Pd13Te2 in P-1 | r2SCAN | E_form: -0.15 eV/atom
Pt9Mg2Y in #123 | r2SCAN | E_form: -0.76 eV/atom